{"formula": "Ag5In4", "sg": "No. 2", "xc": "r2SCAN meta-GGA", "unscreened Drude plasma frequency ħω_p [eV]": 7.52, "minimum principal-axis bare plasma energy ħω_p,min [eV]": 6.65, "lowest-energy plasmon [eV]": 9.55, "negative of the ratio of the real to the imaginary part of the permittivity at 633 nm": 1.5, "solar absorptivity of the opaque material [%]": 17, "light transmittance τ_v of a 10 nm layer [%]": 24}
{"formula": "Ca4MgS5", "sg": "I4/mmm", "xc": "r2SCANh", "cell volume per atom [Å³ per atom]": 22.1}
{"formula": "Si(111) with a Ti2Pd3 overlayer", "xc": "r2SCAN meta-GGA", "interfacial energy γ [J/m2]": -0.29}
{"formula": "BiIn2Te4", "sg": "No. 87", "xc": "HSE06 hybrid DFT", "magnitude of the largest Bi magnetic moment within atomic spheres [μ_B]": 0.44}
{"formula": "Al2SbAs", "sg": "No. 115", "case": "Mn-on-Al substitution", "xc": "r2SCAN+rVV10 with HSE06 band edges", "E_ZPL (electron capture, initial charge 0) [eV]": 0.72, "Franck-Condon shift d_FC for capture of an electron by a center of charge 0 [eV]": 0.16, "average phonon energy ⟨ħω⟩ for electron trapping at a defect of charge 0 [meV]": 35, "PL peak position for radiative electron capture by the 0 charge state [eV]": 0.56}
{"formula": "GaMoO3", "sg": "C2/c", "case": "at 300 K", "xc": "r2SCAN+U", "median mean free path of heat-carrying phonons [nm]": 110, "v_median of heat-carrying phonons [km s⁻¹]": 3.1, "median τ of heat-carrying phonons [ps]": 28}
{"formula": "CaGeN", "sg": "P4/nmm", "case": "(210) surface", "xc": "r2SCAN+rVV10", "surface energy per unit area [J/m2]": 0.90}
{"formula": "RuRh2In3", "sg": "P4/mmm", "xc": "HISS", "theoretical VBM–CBM gap [eV]": 0.00}
{"formula": "MgFe2", "sg": "No. 194", "xc": "r2SCAN meta-GGA", "elastic stiffness C11 [GPa]": 175, "elastic stiffness C12 [GPa]": 57.1, "elastic stiffness C13 [GPa]": 61.1, "elastic stiffness C33 [GPa]": 159, "elastic stiffness C44 [GPa]": 55.6}
{"formula": "HfWCr", "sg": "No. 74", "xc": "r2SCAN meta-GGA", "principal component of the electric field gradient at the hafnium site [×10²¹ V/m²]": 5.08, "quadrupole asymmetry parameter for hafnium": 0.76, "absolute value of eQV_zz/h at the hafnium nucleus [MHz]": 414, "Hf NQR frequency ν_NQR (highest line) [MHz]": 83.3, "principal component of the electric field gradient at the tungsten site [×10²¹ V/m²]": -5.39, "quadrupole asymmetry parameter for tungsten": 0.28}
{"formula": "Cs3BP2", "sg": "No. 15", "xc": "r2SCAN+rVV10", "bulk modulus divided by modulus of rigidity": 2.34, "longitudinal speed of sound [km s⁻¹]": 2.76, "speed of sound (transverse waves) [km s⁻¹]": 1.44, "average elastic wave velocity v_m [km s⁻¹]": 1.61, "Debye temperature [K]": 145, "κ_min [W m-1 K-1]": 0.29}
{"formula": "Pb2Nb2O3(SeO3)4", "sg": "No. 15", "xc": "r2SCAN meta-GGA", "principal component of the electric field gradient at the lead site [×10²¹ V/m²]": 12.5, "quadrupole asymmetry parameter for lead": 0.45, "principal component of the electric field gradient at the niobium site [×10²¹ V/m²]": 8.21, "quadrupole asymmetry parameter for niobium": 0.41, "absolute value of eQV_zz/h at the niobium nucleus [MHz]": 63.5, "Nb NQR frequency ν_NQR (highest line) [MHz]": 10.4}
{"formula": "spinel magnesium orthogermanate", "case": "Li-on-Mg substitution", "xc": "r2SCAN with HSE06 band edges", "remark": "further charges may be stable", "no. of unpaired e⁻ (charge 0)": 1, "no. of unpaired e⁻ (charge -1)": 0.00}
{"formula": "CsLiPbSe2", "sg": "No. 12", "xc": "HSE03+SOC", "electron effective mass [m_e]": 0.52}
{"formula": "D019 WCo3", "case": "under biaxial strain of +1.6% in the (10-10) plane", "xc": "HSE06 hybrid DFT", "remark": "doubtful", "ΔE vs. the undeformed cell [meV atom⁻¹]": 3.288, "average in-plane stress (tensile positive) [GPa]": -0.131}
{"formula": "FrLi2Bi", "sg": "Pmmn", "xc": "r2SCAN+rVV10", "principal component of the electric field gradient at the francium site [×10²¹ V/m²]": -14.5, "quadrupole asymmetry parameter for francium": 0.37, "principal component of the electric field gradient at the lithium site [×10²¹ V/m²]": 0.23, "quadrupole asymmetry parameter for lithium": 0.01, "absolute value of eQV_zz/h at the lithium nucleus [MHz]": 0.220, "Li NQR frequency ν_NQR (highest line) [MHz]": 0.110}